r2SCAN predicts that Sc3ZrRh (C2/m) has a saturation magnetic polarisation Js of 0.046 T and a spin polarization at EF of 11 %.
r2SCAN predicts that Cu3V4Se8 (Cm) has a saturation magnetic polarisation Js of 0.28 T and a spin polarization at EF of 68 %.
r2SCAN predicts that Ca2Ni12Cu5 (R-3m) has a saturation magnetic polarisation Js of 0.28 T and a spin polarization at EF of -72 %.
r2SCAN+U+rVV10 gives TlCo2CrCl8 (R-3) a saturation magnetic polarisation Js of 0.12 T.
r2SCAN gives La2MgNi9 (R3m) a saturation magnetic polarisation Js of 0.14 T and a spin polarization at EF of -48 %.
r2SCAN+U gives CaCu3Co4O12 (Im-3) a saturation magnetic polarisation Js of 0.028 T and a spin polarization at EF of -32 %.
r2SCAN predicts that ScHfZrRh (P4mm) has a saturation magnetic polarisation Js of 0.10 T and a spin polarization at EF of 19 %.
r2SCAN+U+rVV10 gives RbWBr6 (C2/c) a saturation magnetic polarisation Js of 0.047 T.
r2SCAN gives Fe2Si (Pnma) a saturation magnetic polarisation Js of 1.53 T and a spin polarization at EF of -42 %.
r2SCAN gives VRh2Pt6 (C2/m) a saturation magnetic polarisation Js of 0.11 T and a spin polarization at EF of -12 %.
r2SCAN+rVV10 predicts that BaSrCuAl (R3m) has a saturation magnetic polarisation Js of 0.040 T and a spin polarization at EF of 47 %.
r2SCAN gives Y12Fe6Al (Im-3) a saturation magnetic polarisation Js of 0.22 T and a spin polarization at EF of -12 %.
r2SCAN+U predicts that LuNiO3 perovskite (P2_1/c) has a saturation magnetic polarisation Js of 0.23 T.
r2SCAN+rVV10 predicts that TiNb2Te6 (C2/m) has a saturation magnetic polarisation Js of 0.058 T and a spin polarization at EF of 4 %.
r2SCAN predicts that Ni6Pt5Ge (Immm) has a saturation magnetic polarisation Js of 0.44 T and a spin polarization at EF of -68 %.
r2SCAN+U gives YMo16O44 (P1) a saturation magnetic polarisation Js of 0.012 T.